Computed values

Crystal & Space group & Theory & Unit cell volume (24 atoms) [Å³] \\
\hline
BaPb2TeO8 & C2/m & r2SCAN meta-GGA & 408.7 \\